Simulation summary

Calculations on Fe₂CoNi (space group P4/mmm) with PET-OMat-S (machine-learned potential) yield a conventional cell volume (Z = 1) of 45.80 Å³ and a volume per atom of 11.45 Å³.
With rVV10, we obtain for Cd₄SSe₃ (space group P4/mmm) a unit cell volume of 186.7 Å³, a number of atoms in the cell of 8 and a volume per atom of 23.33 Å³.
Calculations on Sr₂SeCl₂ (space group P3̄m1) with r2SCAN+rVV10 yield a unit cell volume of 145.2 Å³ and a number of atoms in the cell of 5.
Calculations on KPt₂B₂ (space group Fddd) with PBE yield a unit-cell volume of 648.0 Å³ and a number of atoms in the cell of 40.
With r2SCAN, we obtain for bcc rubidium a unit-cell volume (2 atoms) of 189.1 Å³.
Calculations on Pt₂ZrAl (space group Fm3̄m) with r2SCAN yield a unit cell volume (16 atoms) of 269.0 Å³ and a volume per atom of 16.81 Å³.
Calculations on K2CaSnO4 (space group P2/m) with r2SCAN yield a cell volume V (8 atoms) of 119.9 Å³.
Calculations on Co₂PtAl₃ (space group Cmmm) with r2SCAN+rVV10 yield a cell volume V (12 atoms) of 147.6 Å³.
With PET-OMat-S (machine-learned potential), we obtain for ZrSe₂ (zirconium diselenide) (space group Pca2₁) a unit cell volume of 283.1 Å³ and a number of atoms in the cell of 12.
Calculations on B2 NiMn with LDA yield a conventional cell volume of 22.61 Å³ and a number of atoms in the cell of 2.
With r2SCAN+rVV10, we obtain for MnNi2Bi (space group Fm-3m) a volume of the unit cell (16 atoms) of 234.7 Å³ and a volume per atom of 14.67 Å³.
Calculations on Y₄ZrAl₅ (space group P4/mmm) with r2SCAN yield a unit cell volume (10 atoms) of 225.8 Å³.
Calculations on Ru₂AuAl₃ (space group Cmmm) with r2SCAN+SOC yield a cell volume of 166.2 Å³ and a number of atoms in the cell of 12.
With LDA, we obtain for ScSb₃Se₄Te₂ (space group Pm) a unit cell volume of 268.3 Å³ and a number of atoms in the cell of 10.
Calculations on Bi₃SbTe₆ (space group Pm) with PBE+D3(BJ) yield a volume of the unit cell (Z = 1) of 332.0 Å³ and a volume per atom of 33.20 Å³.
Calculations on Ag₃In₂ (space group P3̄m1) with LDA yield a unit cell volume of 99.86 Å³ and a number of formula units Z of 1.
Calculations on Hf₂Si₃C₃Sn₂ (space group R3m) with MACE-MPA-0 (machine-learned potential) yield a unit-cell volume (hexagonal axes) of 492.5 Å³ and a number of atoms in the cell of 30.
With r2SCAN, we obtain for TaNiCoCu3 (space group R3m) a unit cell volume (hexagonal axes, Z = 3) of 217.0 Å³.
Calculations on Sr₂FeAl₃O₈ (space group P2₁) with r2SCAN+U yield a unit cell volume (28 atoms) of 393.4 Å³.
Calculations on Sr₃Al₂Ge₄ (space group C2/m) with r2SCAN+D3(BJ) yield a cell volume (18 atoms) of 433.7 Å³.
With MACE-MPA-0 (machine-learned potential), we obtain for Ba₂SbNbO₆ (space group Amm2) (remark: doubtful: it relaxed to a cell whose proportions differ from the given one's by over 8%) a conventional cell volume (20 atoms) of 320.6 Å³.
Calculations on SnSi₈C (space group R3m) with r2SCAN yield a unit cell volume (hexagonal axes, 30 atoms) of 582.7 Å³.
With r2SCAN, we obtain for Au3Zn8 (space group C2/m) a cell volume (22 atoms) of 326.3 Å³.
With PBEsol, we obtain for Mg₂RhCuO₆ (space group R3) a unit-cell volume (hexagonal axes) of 298.1 Å³ and a number of atoms in the cell of 30.